DFT results

Task: estimate the PBEsol result for the rubidium gold hydride RbAuH4 in I4/mcm, #140.
Answer: formation energy -0.12 eV/atom

Q: What does r2SCAN give for germanium in F-43m, #216?
A: The formation energy is 0.17 eV/atom.

Q: What does PBE give for the lithium magnesium phosphide LiMg2P2 in I4/mmm, #139?
A: The formation energy is -0.31 eV/atom.

Q: What does r2SCAN give for the potassium platinum boride KPt6B4 in P-3m1, #164?
A: The formation energy is -0.27 eV/atom.

Task: estimate the PET-MAD-S 1.6+D3(BJ) (machine-learned potential) result for the scandium gallium nitride Sc4GaN5 in R3m, #160.
Answer: formation energy -1.65 eV/atom

Q: What does r2SCAN+rVV10 give for Zr2SbSe5I in C2/m?
A: The formation energy is -1.14 eV/atom.

Task: estimate the PBEsol result for the magnesium aluminum silicide Mg2AlSi3 in P4/mmm, #123.
Answer: formation energy 0.10 eV/atom

Q: What does PBEsol give for Hg2GeSe in P-3m1, #164?
A: The formation energy is -0.10 eV/atom.

Task: estimate the r2SCAN+rVV10 result for AgTe2 in P21/c.
Answer: formation energy -0.01 eV/atom

Q: What does r2SCAN+rVV10 give for the cesium nickel telluride CsNiTe3 in P63/mmc, #194?
A: The formation energy is -0.45 eV/atom.

Q: What does r2SCAN+rVV10 give for a two-dimensional structure of vanadium nickel telluride VNi3Te8 in C2/m, #12 (1-layer) (remark: doubtful: it includes the strain energy of another functional's geometry)?
A: The formation energy is -0.14 eV/atom.

Q: What does r2SCAN give for Be7NbO9F in P2, #3?
A: The formation energy is -2.98 eV/atom.

Q: What does r2SCAN give for intermetallic Na6CdSn2 in P-62m, #189?
A: The formation energy is -0.13 eV/atom.

Task: estimate the PET-OMAD-S (machine-learned potential) result for HfTi2B6 in R-3m.
Answer: formation energy -1.08 eV/atom

Q: What does r2SCAN+rVV10 give for SbNS2F6 in C2/m?
A: The formation energy is -1.66 eV/atom.

Q: What does r2SCAN give for the magnesium cadmium sulfide MgCdS2 in P4/mmm, #123?
A: The formation energy is -1.17 eV/atom.

Task: estimate the r2SCAN result for the lanthanum titanium niobium oxide LaTiNbO6 in Pc, #7.
Answer: formation energy -3.39 eV/atom

Q: What does r2SCAN give for TlAg2SiTe4 in I-42m, #121?
A: The formation energy is -0.15 eV/atom.

Q: What does PET-OMat-S (machine-learned potential) give for HfSi2C3 in P63mc, #186?
A: The formation energy is -0.07 eV/atom.

Task: estimate the r2SCAN+rVV10 result for the lanthanum yttrium phosphide LaY3P4 in R-3m, #166.
Answer: formation energy -1.85 eV/atom

Q: What does r2SCAN give for ZrTi2O3 in P-62m?
A: The formation energy is -2.79 eV/atom.

Q: What does r2SCAN+rVV10 give for Ge(NH3)Br2 in Cm, #8?
A: The formation energy is -0.53 eV/atom.

Task: estimate the r2SCAN result for LaVO2N in C2, #5.
Answer: formation energy -2.69 eV/atom

Q: What does r2SCAN+rVV10 give for RbTl3Br4 in Pm-3m?
A: The formation energy is -1.19 eV/atom.

Task: estimate the r2SCAN result for the sodium copper sulfide NaCu5S3 in P6322, #182.
Answer: formation energy -0.45 eV/atom

Q: What does r2SCAN give for MgIr2Al in Fm-3m (no spin)?
A: The formation energy is -0.77 eV/atom.

Q: What does r2SCAN+rVV10 give for the sodium magnesium silver phosphide NaMg2AgP in P4/nmm, #129?
A: The formation energy is -0.42 eV/atom.

Q: What does r2SCAN+rVV10 give for NbO2(CNO) in C2?
A: The formation energy is -1.17 eV/atom.

Q: What does r2SCAN+rVV10 give for the sodium indium niobium sulfide Na2InNbS4 in I-42m, #121?
A: The formation energy is -1.06 eV/atom.

Q: What does PBE give for the sodium uranium antimonide Na3U2Sb4 in P63/mcm, #193?
A: The formation energy is -0.12 eV/atom.

Q: What does r2SCAN give for the lithium osmium oxide LiOsO4 in P-1, #2?
A: The formation energy is -1.32 eV/atom.

Q: What does r2SCAN give for the sodium silver aluminum sulfide NaAgAl2S4 in I-4, #82?
A: The formation energy is -1.16 eV/atom.